* Ca6MgIn3 (P21/m): r2SCAN meta-GGA E above hull 52 meV/atom, cohesive energy of the solid 2.52 eV/atom, DOS at EF 0.41 per eV per atom, unrenormalised electronic heat capacity coefficient 9.6 mJ/(mol K²), calculated density 3.31 g/cm3